{"formula": "Pb2BiTaO6", "sg": "Amm2", "xc": "DFT (PBE)", "unit cell volume [Å³]": 358.1, "number of atoms in the cell": 20, "volume per atom [Å³]": 17.90}
{"formula": "Hf2 In1 Si2", "sg": "Immm", "xc": "PET-OMat-S (machine-learned potential)", "unit cell volume (Z = 2) [Å³]": 185.2, "volume per atom [Å³]": 18.52}
{"formula": "RbC", "sg": "P-62m", "xc": "r2SCAN meta-GGA", "unit cell volume (Z = 6) [Å³]": 329.0}
{"formula": "lithium hexahydridoplatinate(IV)", "sg": "Fm-3m", "xc": "DFT (PBEsol)", "unit cell volume [Å³]": 286.9, "number of atoms in the cell": 36, "volume per atom [Å³]": 7.968}
{"formula": "Hf2NiAg", "sg": "Fm-3m", "xc": "DFT (PBEsol)", "unit cell volume [Å³]": 277.1, "number of atoms in the cell": 16}
{"formula": "B2 Ca3 N4", "sg": "R-3m", "xc": "r2SCAN meta-GGA", "unit cell volume (hexagonal axes, Z = 9) [Å³]": 1174}
{"formula": "Cd1 Pd2", "sg": "P6_3/mmc", "xc": "AM05", "unit cell volume (6 atoms) [Å³]": 96.65}
{"formula": "Ga2 In1 N4 Sc1", "sg": "Pmm2", "xc": "HSE06 hybrid DFT", "unit cell volume [Å³]": 104.8, "number of atoms in the cell": 8}